Simulation summary

[DFT-r2SCAN] Sc2CuIn in Fm-3m: average atomic basin volume of scandium from Bader analysis = 12.4 Å³, average atomic basin volume of copper from Bader analysis = 23.3 Å³, average atomic basin volume of indium from Bader analysis = 31.4 Å³
[Boltzmann equation in r²SCAN+rVV10] cubic BiRhSe in P213, temperature: 300: mean κ_lat at T = 300 K obtained by solving the phonon Boltzmann equation with r2SCAN force constants = 12.07 W/m-K, lowest directional κ_L at 300 K (r2SCAN, phonon BTE) = 12.07 W/m-K, max-to-min anisotropy ratio of the phonon thermal conductivity at 300 K from r²SCAN BTE calculations = 1.00, average relative linewidth ⟨Γ/ω⟩ at 300 K from the r2SCAN phonon Boltzmann equation = 0.31 %, off-diagonal share of the lattice thermal conductivity at 300 K from r2SCAN Boltzmann transport = 0.58 %
[r²SCAN+rVV10] rhombohedral ordered Mg0.2Cd0.8S in R3m: bulk elastic modulus = 62 GPa
[r²SCAN+U] trigonal LiMnVF6 in P321: E_f = -3.1 eV/atom